Computed values

1. Tm2GaAs2 (space group P4/nmm), no spin: r2SCAN meta-GGA density 8.20 g/cm³, states at Fermi level 0.189 per eV per atom
2. Ca2ZnZrS5 (space group Cmc21): r2SCAN meta-GGA mean electron effective mass 0.61 m_e
3. rhombohedral HfP₂S₆ (space group R3): r2SCAN+rVV10 isochoric specific heat at 298 K 0.436 J/(g K)
4. tetragonal Ca₄Sb₂Te (space group I4̄2d), at T = 600 K: r2SCAN+rVV10 lattice thermal conductivity (a) 0.93 W/(m K), lattice thermal conductivity (b) 0.93 W/(m K), lattice thermal conductivity (c) 1.0 W/(m K)
5. tetragonal Ge₁₀Sc₁₁ (space group I4/mmm): r2SCAN meta-GGA mean phonon frequency (Sc) 195 cm-1, mean phonon frequency (Ge) 152 cm-1
6. MoSe₂ (0001) with a RuAl (110) overlayer: r2SCAN+rVV10 shortest distance across 2.42 Å, interface dipole 0.27 eV
7. CuFe2(PO4)3 (space group C2/c): r2SCAN+U mean Bader charge (Cu) 1.38 e, mean Bader charge (Fe) 2.08 e, mean Bader charge (P) 3.90 e, mean Bader charge (O) -1.44 e
8. Ag2InSnSe4 (space group Pmn21): r2SCAN+rVV10 plasma frequency 2.48 eV, rms Fermi velocity 5.79 ×10⁵ m/s, resistivity times mean free path 46.5 ×10⁻¹⁶ Ω m², lowest plasma frequency 0.55 eV, highest plasma frequency 4.19 eV, resistivity times mean free path along best axis 16.3 ×10⁻¹⁶ Ω m²
9. cubic InIr₃ (space group Pm3̄m), constrained to the Pt₃In lattice: optB86b-vdW lowest optical phonon at the zone centre (negative if imaginary) 76.30 cm⁻¹
10. Y2TiSi2 (space group P4/mbm): r2SCAN meta-GGA (remark: metallic, and in good metals electrons carry most of the heat) bulk over shear modulus 1.36, longitudinal sound speed 6.44 km/s, transverse sound speed 3.93 km/s, mean sound speed 4.34 km/s, Debye temperature 466 K, minimum lattice thermal conductivity 1.0 W/(m K)
11. triclinic Nb₁₈O₅₀P₃ (space group P1): r2SCAN meta-GGA mean Bader basin volume (Nb) 9.5 Å³, mean Bader basin volume (P) 6.3 Å³, mean Bader basin volume (O) 15.1 Å³
12. YThN2 (space group R-3m), dilute O solute: r2SCAN meta-GGA heat of solution of O on N's site -5.94 eV, heat of solution of O on N's site at saturation 0.42 eV, change of volume by one atom of O on N's site -2.5 Å³